Computed values

When tetragonal BaZnIn3 (I4mm, No. 107) is calculated with r2SCAN meta-GGA, the coherence length without defects in r2SCAN is 2882 nm, the London penetration depth without defects in r2SCAN is 48 nm, the product of λ and the phonons' mean square energy is 55.6 meV² and the logarithmic mean energy of the phonons that couple in r2SCAN is 9.5 meV.
We ran r2SCAN meta-GGA on tetragonal ZrTi2Ga4 (I4/mmm, No. 139) and found that its coherence length without defects in r2SCAN is 675 nm, its London penetration depth without defects in r2SCAN is 60 nm, its product of λ and the phonons' mean square energy in r2SCAN is 180 meV², its logarithmic mean energy of the phonons that couple in r2SCAN is 15.9 meV and its depairing current density without defects is 4 MA/cm².